r2SCAN predicts that HfNb2Si (Cmcm) has an electrons per atom (filled shells, Hf 5d) of 3.0, a band centre from the Fermi level (filled shells, Hf 5d) of -1.61 eV, an electrons per atom (filled shells, Nb 4d) of 4.3, a band centre from the Fermi level (filled shells, Nb 4d) of -1.78 eV, an electrons per atom (filled shells, Si 3p) of 2.9 and a band centre from the Fermi level (filled shells, Si 3p) of -3.09 eV.
r2SCAN predicts that cubic Pd3Zn intermetallic (Pm-3m) has an electrons per atom (filled shells, Pd 4d) of 9.4, a band centre from the Fermi level (filled shells, Pd 4d) of -2.64 eV, an electrons per atom (filled shells, Zn 3d) of 10 and a band centre from the Fermi level (filled shells, Zn 3d) of -7.02 eV.
r2SCAN+rVV10 gives orthorhombic CdC2H3PO3·H2O (Pmn2_1) an electrons per atom (filled shells, Cd 4d) of 10, a band centre from the valence band top (filled shells, Cd 4d) of -6.11 eV, an electrons per atom (filled shells, H 1s) of 0.6, a band centre from the valence band top (filled shells, H 1s) of -5.61 eV, an electrons per atom (filled shells, C 2p) of 3.2 and a band centre from the valence band top (filled shells, C 2p) of -3.41 eV.
r2SCAN predicts that orthorhombic Ti3CuC (titanium copper carbide) (Cmcm) has an electrons per atom (filled shells, Ti 3d) of 2.9, a band centre from the Fermi level (filled shells, Ti 3d) of -1.83 eV, an electrons per atom (filled shells, Cu 3d) of 9.6, a band centre from the Fermi level (filled shells, Cu 3d) of -3.58 eV, an electrons per atom (filled shells, C 2p) of 3.4 and a band centre from the Fermi level (filled shells, C 2p) of -3.40 eV.
r2SCAN predicts that monoclinic lanthanum tantalate (P2_1/c) has an electrons per atom (filled shells, O 2p) of 4.8 and a band centre from the valence band top (filled shells, O 2p) of -1.99 eV.
r2SCAN predicts that ScAu2Sn (Cmcm) has an electrons per atom (filled shells, Sc 3d) of 1.8, a band centre from the Fermi level (filled shells, Sc 3d) of -2.72 eV, an electrons per atom (filled shells, Au 5d) of 9.6, a band centre from the Fermi level (filled shells, Au 5d) of -5.39 eV, an electrons per atom (filled shells, Sn 5s) of 1.6 and a band centre from the Fermi level (filled shells, Sn 5s) of -7.55 eV.
r2SCAN gives orthorhombic BaNi2As4 (barium nickel arsenide) (Immm) an electrons per atom (filled shells, As 4p) of 3.7 and a band centre from the Fermi level (filled shells, As 4p) of -4.02 eV.
r2SCAN gives cubic MgRuCuGa intermetallic (F-43m) an electrons per atom (filled shells, Ga 4p) of 2.7 and a band centre from the Fermi level (filled shells, Ga 4p) of -3.86 eV.
r2SCAN gives monoclinic Li3PaSe4 (lithium protactinium selenide) (P2/c) an electrons per atom (filled shells, Pa 6d) of 2.8, an electrons per atom (filled shells, Pa 5f) of 1.7, a band centre from the valence band top (filled shells, Pa 5f) of -1.05 eV, an electrons per atom (filled shells, Se 4p) of 4.7 and a band centre from the valence band top (filled shells, Se 4p) of -1.65 eV.
r2SCAN+rVV10 predicts that monoclinic TeSeO (P2_1/m) has an electrons per atom (filled shells, Te 5s) of 1.7, a band centre from the valence band top (filled shells, Te 5s) of -10.50 eV, an electrons per atom (filled shells, Te 5p) of 2.4, a band centre from the valence band top (filled shells, Te 5p) of -4.51 eV, an electrons per atom (filled shells, Se 4p) of 4.4 and a band centre from the valence band top (filled shells, Se 4p) of -2.02 eV.
r2SCAN gives monoclinic dicalcium magnesium disilicate (P2_1/c) an electrons per atom (filled shells, Si 3p) of 0.9, a band centre from the valence band top (filled shells, Si 3p) of -3.67 eV, an electrons per atom (filled shells, O 2p) of 5.3 and a band centre from the valence band top (filled shells, O 2p) of -2.07 eV.
r2SCAN+rVV10 predicts that monoclinic Ba2PdNpS6 (barium palladium neptunium sulfide) (C2/m) has an electrons per atom (filled shells, Ba 5p) of 6.0, a band centre from the valence band top (filled shells, Ba 5p) of -12.72 eV, an electrons per atom (filled shells, Pd 4d) of 8.6, a band centre from the valence band top (filled shells, Pd 4d) of -4.31 eV, an electrons per atom (filled shells, Np 6d) of 2.7 and an electrons per atom (filled shells, Np 5f) of 4.0.
r2SCAN+rVV10 predicts that monoclinic C10H12Cl2O4 (P2_1/c) has an electrons per atom (filled shells, C 2p) of 2.7, a band centre from the valence band top (filled shells, C 2p) of -4.72 eV, an electrons per atom (filled shells, H 1s) of 0.7, a band centre from the valence band top (filled shells, H 1s) of -5.05 eV, an electrons per atom (filled shells, O 2p) of 4.5 and a band centre from the valence band top (filled shells, O 2p) of -3.36 eV.
r2SCAN gives orthorhombic CsGaO2 (cesium gallium oxide) (Pbca) an electrons per atom (filled shells, O 2p) of 5.1 and a band centre from the valence band top (filled shells, O 2p) of -1.28 eV.
r2SCAN predicts that monoclinic ZrYbSi2O7 (C2) has an electrons per atom (filled shells, Si 3p) of 0.8, a band centre from the valence band top (filled shells, Si 3p) of -8.70 eV, an electrons per atom (filled shells, O 2p) of 4.9 and a band centre from the valence band top (filled shells, O 2p) of -7.01 eV.
r2SCAN predicts that tetragonal MgZrSb (magnesium zirconium antimonide) (I4/mmm) has an electrons per atom (filled shells, Zr 4d) of 3.3, a band centre from the Fermi level (filled shells, Zr 4d) of -1.75 eV, an electrons per atom (filled shells, Sb 5s) of 1.7, a band centre from the Fermi level (filled shells, Sb 5s) of -9.97 eV, an electrons per atom (filled shells, Sb 5p) of 4.2 and a band centre from the Fermi level (filled shells, Sb 5p) of -3.21 eV.